First-principles data

compound & symmetry & case & method & result \\
\hline
Ba3Lu2O6(103) surface & I4/mmm, tetragonal & Ba termination above 2 O & DFT-r2SCAN & surface energy per unit area 0.90 J m⁻² \\
PtSiSb & Pbca, orthorhombic & Ge substituting for Sb (Ge(Sb)), in the growth that favours it most & r2SCAN with HSE06 band edges & E_f(q = 0, E_F = E_VBM) 0.60 eV; E_f(q = -1, E_F = E_VBM) 0.60 eV \\